Simulation summary

Task: estimate the r²SCAN result for Y2Pd3Ga4 (Cmce).
Answer: hull distance 51 meV per atom, cohesive energy 4.35 eV atom⁻¹, density of states at the Fermi level 0.48 per eV per atom, bare linear specific-heat coefficient γb 10.08 mJ/(mol K²) and crystallographic density Dx 7.95 g/cm3

Q: What does r²SCAN give for Ba3Au3Zn (C2/m)?
A: The hull distance is 13 meV per atom, the cohesive energy is 3.24 eV atom⁻¹, the density of states at the Fermi level is 0.66 per eV per atom, the bare linear specific-heat coefficient γb is 10.85 mJ/(mol K²), the crystallographic density Dx is 8.07 g/cm3 and the DFT+SOC formation energy is -0.689 eV atom⁻¹.